DFT results

Mg5HfAu6 (Immm, no. 71) by DFT (r2SCAN) → energy above hull (E_hull) 20 meV/atom, E_coh per atom 3.54 eV per atom, DOS at the Fermi level 0.34 per eV per atom, Sommerfeld constant without mass enhancement 9.6 mJ/(mol K²), calculated density 11.4 g cm⁻³, E_form (SOC) -0.602 eV per atom